Computed values

We ran r2SCAN meta-GGA on SrIr<sub>2</sub>As<sub>2</sub> (I4/mmm) and found that its lowest zone-center optical phonon frequency (negative if imaginary) is 86.16 cm⁻¹.

When NbMnGaC (P-3m1) is calculated with r2SCAN meta-GGA, the free-carrier plasma energy without interband screening is 3.66 eV, the minimum unscreened plasma energy over polarizations is 2.14 eV, the lowest plasmon energy is 19.83 eV, the solar absorptance at zero transmittance is 46 %, the visible light transmittance of a 10 nm film is 21 % and the width of the photon-energy range with hyperbolic dispersion is 0.03 eV.

We ran r2SCAN meta-GGA on YCrGeO<sub>5</sub> (Pbam) and found that its mean-field critical temperature is 222 K, its Θ<sub>CW</sub> is -221 K and its velocity of the slowest spin waves is 3.8 km/s.

We ran r2SCAN meta-GGA on TiAl on BeTe(110) and found that its γ<sub>int</sub> is 0.46 J/m².

We ran r2SCAN+U on MgV5O10 (P1) and found that its Pugh's ratio B/G is 2.39, its longitudinal sound velocity is 7.59 km/s, its sound velocity v<sub>T</sub> (shear mode) is 3.93 km/s, its average acoustic velocity is 4.40 km/s, its Debye temperature is 589 K and its minimum lattice thermal conductivity is 1.7 W/m·K.

We ran r2SCAN meta-GGA on TiMo<sub>3</sub>As<sub>4</sub> (Pm) and found that its plasma frequency ω<sub>p</sub> is 2.62 eV, its root-mean-square Fermi velocity is 2.62 ×10⁵ m/s, its λ × ρ<sub>0</sub> is 20.5 ×10⁻¹⁶ Ω m², its minimum unscreened plasma frequency is 2.18 eV, its highest plasma frequency ω<sub>p</sub> in any direction is 3.08 eV and its ρ<sub>0λ</sub> along the best axis is 16.3 ×10⁻¹⁶ Ω m².

When ZnAl<sub>2</sub>Se<sub>2</sub>S<sub>2</sub> (C2) is calculated with r2SCAN meta-GGA, the RI for light linearly polarised in the direction θ = 88° (from z), φ = 180° (from x) is 2.266, the n (E ∥ b) is 2.270 and the RI for light linearly polarised in the direction θ = 2° (from z), φ = 0° (from x) is 2.292.

We ran WC on La<sub>2</sub>Ag<sub>3</sub>Al (Fmmm) (+6.75% shear strain between [001] and [010]) and found that its DOS within ~0.4 eV of E<sub>F</sub> is 0.814 states/eV per atom.

We ran r2SCAN meta-GGA on Sc6Ru5Al (Immm) and found that its theoretical bandgap energy is 0.00 eV.

When Sm on Cu's site in Cu2GaBS4 (I-4) (site 2c at 0 0.5 0.25) is calculated with r2SCAN with HSE06 band edges (remark: further charges may be stable), the ZPL energy for hole capture by the 0 charge state is 1.66 eV, the reorganization energy for hole capture by the q = 0 defect is 0.73 eV, the mean phonon energy E<sub>ph</sub> for capture of a hole by the 0 charge state is 21 meV, the classical activation energy for non-radiative capture of a hole by the defect with charge 0 is 0.30 eV, the peak emission energy E<sub>em</sub> for hole capture at charge 0 (if radiative) is 0.93 eV and the emission bandwidth at 300 K for hole capture by a center of charge 0 is 0.47 eV.

When Ba<sub>5</sub>Ga<sub>2</sub>Al<sub>3</sub>Ge (P-6m2) is calculated with r2SCAN meta-GGA, the minimum gallium–aluminum bond distance d<sub>min</sub> is 2.67 Å, the minimum barium–gallium bond distance d<sub>min</sub> is 3.41 Å, the minimum barium–germanium bond distance d<sub>min</sub> is 3.41 Å and the first-neighbor distance r(Ba–Ba) is 3.67 Å.

When Ba2SiTe2Se2 (P21/m) is calculated with r2SCAN+rVV10 (remark: without LO-TO splitting), the highest optical phonon frequency at Γ is 411 cm⁻¹.

We ran HSE06 hybrid DFT on Nd2O3 (Ia-3) and found that its ε<sub>∞</sub> is 3.72, its optical index n is 1.93, its birefringence is 0.000, its below-bandgap Fresnel reflectance is 0.101 and its α<sub>el</sub> is 9.82 Å³ per formula unit. Measurements on Nd2O3 (Ia-3) find a refractive index of 1.92 (cubic, at 589 nm).

We ran SOGGA on Na<sub>5</sub>H<sub>4</sub>Cl (Immm) (remark: doubtful) and found that its directionally averaged hole effective mass (harmonic mean) is 1.661 m_e.

We ran HSE06+SOC on hole transport in ZnSeO<sub>3</sub> (Pnma) and found that its absolute Seebeck coefficient S(T = 600 K) at doping level N = 1e+18 cm⁻³ is 750 μV K⁻¹, its absolute Seebeck coefficient S(T = 600 K) at doping level N = 1e+19 cm⁻³ is 552 μV K⁻¹, its absolute Seebeck coefficient S(T = 600 K) at doping level N = 1e+20 cm⁻³ is 355 μV K⁻¹ and its absolute Seebeck coefficient S(T = 600 K) at doping level N = 1e+21 cm⁻³ is 173 μV K⁻¹.

We ran r2SCAN+rVV10 on C<sub>12</sub>H<sub>8</sub>AgF<sub>6</sub>N<sub>6</sub>P (P-1) and found that its minimum carbon–hydrogen bond distance d<sub>min</sub> is 1.08 Å, its first-neighbor distance r(N–N) is 1.31 Å, its minimum carbon–nitrogen bond distance d<sub>min</sub> is 1.33 Å, its minimum phosphorus–fluorine bond distance d<sub>min</sub> is 1.61 Å and its minimum silver–nitrogen bond distance d<sub>min</sub> is 2.21 Å.

We ran vdW-DF-cx on SrRuPb<sub>2</sub>O<sub>6</sub> (001) (P2<sub>1</sub>/c) (16.6 Å film) and found that its theoretical bandgap energy is 0.00 eV.

We ran r2SCAN+U shifted to the HSE06 gap on Li<sub>2</sub>FeSiO<sub>4</sub> (Pnma) and found that its refractive index in the long-wavelength limit is 1.70, its ε<sub>∞</sub> is 2.88, its RI at 589 nm is 1.72, its zero-frequency electronic birefringence Δn(0) is 0.007, its birefringence at 589 nm is 0.008 and its Abbe number V<sub>d</sub> is 44.

We ran DFT (PBEsol) on RbKAu2SeS (Amm2) (+1% biaxial strain in the (001) plane) and found that its lowest zone-center optical phonon frequency (negative if imaginary) is 19.66 cm⁻¹, its relative permittivity ε<sub>r</sub> (electronic contribution, averaged over directions) is 4.790 and its direction-averaged n(0) is 2.189.

When a random alloy of LuNb0.65Ta0.35O4 (C2/c) is calculated with r2SCAN meta-GGA, the volume is 11.8 Å³/atom.

We ran r2SCAN meta-GGA on Zr<sub>5</sub>ZnSb<sub>3</sub> (0001) (P6<sub>3</sub>/mcm) (outermost layer half a layer of Zr<sub>2</sub>Zn, subsurface Zr<sub>3</sub>Sb<sub>3</sub>) and found that its outward shift δz of outer Zr atoms with respect to mid-slab is -0.20 Å and its outward shift δz of outer Zn atoms with respect to mid-slab is -0.01 Å.

We ran r2SCAN meta-GGA on Pb<sub>5</sub>(PO<sub>4</sub>)<sub>3</sub>I (P6<sub>3</sub>/m) (remark: has imaginary modes; without LO-TO splitting) and found that its highest optical phonon frequency at Γ is 1095 cm⁻¹.

When Mn<sub>2</sub>PS<sub>6</sub> (P-31m) (at 300 K) is calculated with r2SCAN+rVV10, the κ<sub>lat</sub> is 34 W/m·K, the lattice thermal conductivity κ<sub>pure</sub> of isotopically pure material is 34 W/m·K, the lattice thermal conductivity at a grain size of 100 nm is 19 W/m·K, the phonon thermal diffusivity is 17 mm²/s, the constant-volume volumetric heat capacity ρc_v is 1.99 MJ/(m³ K) and the heat-capacity-weighted anharmonic phonon linewidth as a percentage of frequency is 0.38.

We ran r2SCAN+rVV10 on a self-trapped hole (STH) in C<sub>6</sub>H<sub>5</sub>Cu<sub>2</sub>N<sub>5</sub> (P2<sub>1</sub>/c) (remark: no self-trapped carrier was found) and found that its polaron stabilization energy is 0.00 eV.

When CaMoF<sub>6</sub> (R-3) is calculated with HSE06 hybrid DFT, the theoretical bandgap energy is 2.27 eV.

When C<sub>10</sub>H<sub>13</sub>NO (P2<sub>1</sub>) is calculated with r2SCAN+rVV10, the m<sub>e</sub>* (DOS) is 6.6 m_e, the N<sub>C</sub> (300 K) is 4.3e+20 cm⁻³, the spacing of the two lowest CBs is 0.00 eV, the valence-band hole effective mass is 13 m_e, the m*<sub>DOS</sub>,h is 13 m_e and the N<sub>v</sub> at 300 K is 1.2e+21 cm⁻³.

When monoclinic NiP<sub>2</sub> (C2/c) is calculated with r2SCAN+SOC (remark: The undoped crystal's own electrons and holes change the coefficient by 10 μV/K or more up to 10¹⁹ per cm³ at 600 K and up to 10²⁰ at 900 K, and the second set's often at heavier doping and lower temperature too. Those values, of which some even have their sign reversed, hang on the gap, and on giving electrons and holes the same relaxation time. r2SCAN usually makes a gap too narrow), the intrinsic thermopower along the third most conductive direction at 300 K is -603 μV K⁻¹, the intrinsic thermopower along the third most conductive direction at 600 K is -258 μV K⁻¹ and the intrinsic thermopower along the third most conductive direction at 900 K is -210 μV K⁻¹.

When CsNd(SeO<sub>3</sub>)<sub>2</sub> (C2/c) is calculated with r2SCAN meta-GGA, the m<sub>e</sub>* (DOS) is 5.1 m_e, the N<sub>C</sub> (300 K) is 2.9e+20 cm⁻³, the spacing of the two lowest CBs is 0.10 eV, the valence-band hole effective mass is 3.8 m_e, the m*<sub>DOS</sub>,h is 5.2 m_e and the N<sub>v</sub> at 300 K is 2.9e+20 cm⁻³.

When Zr<sub>54</sub>Ti<sub>21</sub>Fe<sub>18</sub>Ni<sub>7</sub> glass is calculated with r2SCAN meta-GGA (remark: a learned potential made the glass), the harmonic c<sub>V</sub> at 100 K is 0.234 J/g·K, the harmonic c<sub>V</sub> at 150 K is 0.284 J/g·K, the harmonic c<sub>V</sub> at 200 K is 0.306 J/g·K, the harmonic c<sub>V</sub> at 250 K is 0.317 J/g·K, the harmonic c<sub>V</sub> at 300 K is 0.324 J/g·K and the harmonic c<sub>V</sub> at 400 K is 0.331 J/g·K.

We ran DFT (PBEsol) on TiIrHgAl (F-43m) and found that its lowest zone-center optical phonon frequency (negative if imaginary) is 63.23 cm⁻¹.

When La<sub>2</sub>Pt<sub>3</sub>Ga<sub>4</sub>Sn (P-4m2) is calculated with r2SCAN meta-GGA, the Fermi-level density of states is 0.50 per eV per atom.

We ran r2SCAN meta-GGA on MgCo<sub>5</sub>Al<sub>4</sub> (P4/mmm) and found that its crystal density is 6.05 g/cm^3.